Task: estimate the r2SCAN result for PdHf2O5 (palladium hafnium oxide) (P21/c).
Answer: formation energy -2.87 eV/atom

Task: estimate the rev-vdW-DF2 result for Si2AsP (P-6m2).
Answer: formation energy -0.09 eV/atom

Task: estimate the HSE06 result for CaCs2GeCl6 (Fm-3m).
Answer: formation energy -1.87 eV/atom

Task: estimate the r2SCAN result for V2NiAs3 (vanadium nickel arsenide) (C2/m).
Answer: formation energy -0.52 eV/atom

Task: estimate the r2SCAN result for Mg2IrSn (P63/mmc).
Answer: formation energy -0.45 eV/atom

Task: estimate the r2SCAN result for intermetallic PaPt2Al (P63/mmc).
Answer: formation energy -1.11 eV/atom

Task: estimate the vdW-DF3-opt2 result for KB3O5 (P21/c).
Answer: formation energy -2.55 eV/atom
Measurements on K2B6O10 (phase not stated) find a formation enthalpy of -1107.4 kcal/mol, or -2.6679 eV/atom (polycrystal, 298 K, solution calorimetry).

Task: estimate the r2SCAN+rVV10 result for CsReO2F4 (P-421m).
Answer: formation energy -2.44 eV/atom

Q: What does r2SCAN+rVV10 give for C13H19NO2 (Cc)?
A: The formation energy is -0.21 eV/atom.

Task: estimate the r2SCAN result for intermetallic Sr3Mg2Au4Ga2 (P-3m1).
Answer: formation energy -0.64 eV/atom

Task: estimate the r2SCAN result for intermetallic YRhAg2 (I4/mmm).
Answer: formation energy -0.41 eV/atom

Task: estimate the r2SCAN+rVV10 result for RuRb2Cl2F4 (C2/m).
Answer: formation energy -2.26 eV/atom